La₆Ge₃S₁₄ (P3, trigonal) | HSE06 + spin-orbit coupling | intrinsic Seebeck coefficient along the a axis at 900 K -670 μV/K | c-axis Seebeck coefficient αc (undoped, T = 900 K) -603 μV/K
LaNiB (P1̄, triclinic) | DFT-r2SCAN | D_calc 6.86 g cm⁻³ | decomposition energy ΔEd (compound minus competing phases) 96 meV atom⁻¹ | E_coh 5.26 eV atom⁻¹ | N(EF) 0.65 per eV per atom
La₃Y₂LuO₉ (P3m1, trigonal), -0.75% biaxial strain in the (10-10) plane | DFT-PBEsol | theoretical bandgap 3.33 eV
InO(OH) (indium oxyhydroxide) (Pmn2₁, orthorhombic), at 600 K | DFT-r2SCAN | 50% quantile of the κL-weighted phonon frequency distribution for a 100 nm grain size 95 cm-1 | 90% quantile of the κL-weighted phonon frequency distribution for a 100 nm grain size 194 cm-1
KNa₄Pd₃F₁₂ (Im3̄, cubic) | DFT-r2SCAN | formation energy per atom -2.25 eV atom⁻¹
InGaZnO4 (P2/m), Li on Zn's site next to Sn on In's site, an ordered alloy | DFT-HSE06 (remark: shallow levels aren't counted) | highest charge state in which the defect is stable 2 e | min. stable charge state 0 e
LaFeGe₃ (I4mm, tetragonal) | DFT-r2SCAN | modulus of rigidity (G) 52 GPa | E 129 GPa
Pd₅SbSe (P4/mmm, tetragonal) | DFT-r2SCAN | cell volume per atom 16.9 A^3/atom
C₃H₉ClOPdS (P2₁/c, monoclinic) | r2SCAN+rVV10 | O 2p electron count per atom (filled states) 4.8 | occupied O 2p band center relative to the valence band maximum -3.15 eV | S 3p electron count per atom (filled states) 2.4 | occupied S 3p band center relative to the valence band maximum -6.11 eV | Cl 3p electron count per atom (filled states) 5.5 | occupied Cl 3p band center relative to the valence band maximum -2.61 eV
CaGe(PO₄)₂ (C2/c, monoclinic) | DFT-r2SCAN | electron DOS effective mass 0.72 m0 | effective conduction band density of states (300 K) 1.5e+19 cm^-3 | energy separation to the next conduction band 0.22 eV | hole effective mass mh* 2.1 m0 | DOS effective mass m*_DOS (holes) 2.5 m0 | effective DOS Nv (T = 300 K) 9.9e+19 cm^-3
Mn3Ag0.25Cu0.75N (Pm-3m), random alloy | DFT-r2SCAN | average magnitude of the local Mn spin moment (atomic spheres) 3.21 μ_B | average magnitude of the local Cu spin moment (atomic spheres) 0.05 μ_B | average magnitude of the local N spin moment (atomic spheres) 0.06 μ_B
CuHg₂AlSe₄ (I4̄, tetragonal), copper-on-mercury antisite defect (CuHg), site 2b at 0 0 0.5 | r2SCAN+rVV10 with HSE06 band edges | number of unpaired electrons in the 0 charge state 1 | number of unpaired electrons in the -1 charge state 0.00
CaIn₂O₄ (calcium indate) (Fd3̄m, cubic), -3.6% biaxial strain in the (001) plane, other dimensions held | SevenNet-0 (machine-learned potential) | frequency of the lowest Γ-point optical mode (negative values denote imaginary frequencies) 70.62 cm-1
BaAg₂GeSeS₃ (Cm, monoclinic) | DFT-HSE06 | theoretical minimum direct energy gap 1.88 eV | theoretical energy gap including spin-orbit interaction 1.43 eV
CuNb₂Se₆ (C2/m, monoclinic), 2D form, 2 layers | r2SCAN+D3(BJ)-ATM | density of states N(E) averaged over approximately EF ± 0.2 eV 0.384 states/eV per atom
CrTa₂Se₆ (C2/m, monoclinic) | r2SCAN+rVV10 | d(log moment)/d(log volume) 0.31 | modulus of hydrostatic compression 31.3 GPa